CsRb5ZnFeO5 (Cm) by r2SCAN+U → net magnetic moment 0.00 μB per atom
beta-manganese sulfide (F-43m) by r2SCAN+rVV10 (remark: in its own antiferromagnetic order) → net magnetic moment 0.00 μB per atom